DFT results

According to r2SCAN, N migration by the vacancy mechanism in Y3Al5O12 (space group Ia-3d) (garnet, on O's site, paired with a vacancy of O, charge +1) has an E_mig for 3D diffusion of 1.43 eV and an energy at the top of the highest solute-atom jump of 0.93 eV.
At the r2SCAN level, monoclinic WCoNi4 (space group C2/m) shows a Co spin moment magnitude (with SOC) of 1.92 μB and a net spin moment with SOC of 3.07 μB per formula unit.
According to MACE-MPA-0 (machine-learned potential), tetragonal MnRh2In4 (space group P4/mmm) has a ΔEf of -0.24 eV/atom.
At the r2SCAN+U level, tetragonal Rb2KNi2F7 (space group I4/mmm) shows a total magnetic moment per atom of 0.00 Bohr magnetons per atom.